Calculated properties

HSE06+D3 predicts that ThSi2-type BaGe$_2$ in I4$_1$/amd, no. 141 has a unit cell volume of 318.2 Å³ and a number of formula units Z of 4.
r²SCAN+rVV10 predicts that monoclinic Se$_{16}$O$_{31}$ in C2, no. 5 has a unit cell volume (94 atoms) of 1381 Å³ and a volume per atom of 14.69 Å³.
GFN1-xTB (tight binding) gives orthorhombic ordered Hf$_{0.25}$Ti$_{0.75}$O$_2$ in Cmmm, no. 65 a unit cell volume (24 atoms) of 232.3 Å³.
DFT (PBEsol) predicts that CoNi2Cu in P2/m has a unit cell volume (4 atoms) of 42.40 Å³ and a volume per atom of 10.60 Å³.
r²SCAN+rVV10 predicts that rhombohedral La$_3$BiTe$_3$ in R3c, no. 161 has a unit cell volume (hexagonal axes) of 1372 Å³, a number of formula units Z of 6 and a volume per atom of 32.67 Å³.
PET-OMAD-S (machine-learned potential) predicts that tetragonal NbSi$_5$Mo$_2$Ru$_4$ in I4/mmm, no. 139 has a unit cell volume (Z = 2) of 318.9 Å³.
r²SCAN+rVV10 gives triclinic C$_{16}$H$_4$F$_6$P$_2$Se$_2$ in P$\bar{1}$, no. 2 (remark: doubtful: the cell isn't fully relaxed) a unit cell volume of 374.8 Å³ and a number of atoms in the cell of 30.
PET-OMat-S (machine-learned potential) gives trigonal YSc$_2$In$_3$N$_6$ in P3m1, no. 156 a unit cell volume of 153.5 Å³ and a number of atoms in the cell of 12.
rVV10 gives Bi7AsS12 in Pm a unit cell volume (20 atoms) of 513.7 Å³.
hybrid DFT (HSE06) predicts that monoclinic LiGaO$_2$ in Cm, no. 8 has a unit cell volume (40 atoms) of 428.8 Å³.
DFT (r2SCAN) predicts that cubic SnS$_2$ in Fd$\bar{3}$m, no. 227 has a unit cell volume of 1135 Å³ and a number of atoms in the cell of 48.
DFT (r2SCAN) gives tetragonal TaMnSi$_4$ in P4/mmm, no. 123 a unit cell volume of 79.02 Å³ and a number of formula units Z of 1.
EAM (force field) gives tetragonal CoNiCu in I4mm, no. 107 a unit cell volume of 67.61 Å³ and a number of formula units Z of 2.
r²SCAN+D3(BJ)-ATM predicts that Cu2RhSe4 in P2/m has a unit cell volume (Z = 1) of 132.0 Å³.
DFT-LDA gives tetragonal Hf$_2$RuZn in P4/mmm, no. 123 a unit cell volume of 65.98 Å³ and a number of atoms in the cell of 4.
PET-MAD-S 1.6 (machine-learned potential) gives hexagonal ZrRhPt in P6$_3$/mmc, no. 194 a unit cell volume (6 atoms) of 99.34 Å³.
r²SCAN+rVV10 predicts that cubic BaPtBi in F$\bar{4}$3m, no. 216 has a unit cell volume of 371.3 Å³ and a number of formula units Z of 4.
MACE-MPA-0+D3(BJ) (machine-learned potential) predicts that orthorhombic Mg$_3$Hf$_2$ZrIr$_3$In$_3$ in Imm2, no. 44 has a unit cell volume of 418.9 Å³ and a number of atoms in the cell of 24.
DFT (PBEsol) gives cubic LiYAuIn in F$\bar{4}$3m, no. 216 a unit cell volume (Z = 4) of 309.2 Å³ and a volume per atom of 19.32 Å³.
PET-OMat-S (machine-learned potential) predicts that monoclinic Mo$_2$GaC in C2/m, no. 12 has a unit cell volume (8 atoms) of 108.8 Å³.
WC predicts that KNa2Ga3Te6 in C2/m has a unit cell volume of 684.1 Å³ and a number of formula units Z of 2.
r²SCAN+rVV10 gives hexagonal Ti$_2$AsSe in P6$_3$/mmc, no. 194 a unit cell volume of 140.8 Å³, a number of formula units Z of 2 and a volume per atom of 17.60 Å³.
PET-OMat-S (machine-learned potential) predicts that orthorhombic MgCoF$_4$ in Cmmm, no. 65 has a unit cell volume of 140.9 Å³ and a number of formula units Z of 2.
DFT (r2SCAN) gives rhombohedral Sn$_3$Si$_2$O(PO$_4$)$_6$ in R$\bar{3}$, no. 148 a unit cell volume (hexagonal axes, Z = 3) of 1558 Å³.
rVV10 predicts that monoclinic FeV$_2$TeO$_5$ in Cm, no. 8 has a unit cell volume (Z = 2) of 211.3 Å³ and a volume per atom of 11.74 Å³.
DFT (r2SCAN) predicts that Cd2Al2O5 in R3m has a unit cell volume (hexagonal axes, Z = 3) of 314.8 Å³ and a volume per atom of 11.66 Å³.
HSE06+D3 predicts that orthorhombic Y$_4$SeS$_3$Cl$_4$ in Fmm2, no. 42 has a unit cell volume of 1329 Å³ and a number of atoms in the cell of 48.
rSCAN gives monoclinic Pb$_2$Sn$_4$S$_3$Se$_3$ in Pm, no. 6 a unit cell volume (12 atoms) of 327.2 Å³ and a volume per atom of 27.27 Å³.
PET-OMat-S (machine-learned potential) gives Ge3Si3N8 in R3 a unit cell volume (hexagonal axes) of 448.4 Å³ and a number of formula units Z of 3.
DFT (r2SCAN) gives monoclinic BaIrPtS$_4$O$_2$ in C2, no. 5 a unit cell volume of 370.8 Å³, a number of formula units Z of 2 and a volume per atom of 20.60 Å³.
DFT (PBEsol) predicts that orthorhombic Ti$_2$Pb in Cmcm, no. 63 has a unit cell volume of 222.1 Å³ and a number of atoms in the cell of 12.
DFT-LDA gives rock-salt ScSe in Fm$\bar{3}$m, no. 225 a unit cell volume of 153.1 Å³ and a number of atoms in the cell of 8.